First-principles data

Q: What does r2SCAN+rVV10 give for monoclinic NiInZrTe$_3$ (P2$_1$/m)?
A: The cell volume (Z = 2) is 325.9 Å³.

Q: What does r2SCAN meta-GGA give for monoclinic KFeSe$_2$ (C2/c)?
A: The cell volume is 449.8 Å³ and the number of atoms in the cell is 16.

Task: estimate the DFT (PBEsol) result for CuZnScSe3 (Cm).
Answer: cell volume (24 atoms) 553.7 Å³

Task: estimate the r2SCAN+rVV10 result for hexagonal Li$_3$BO$_3$ (P6$_3$/m).
Answer: cell volume 146.3 Å³, number of formula units Z 2 and volume per atom 10.45 Å³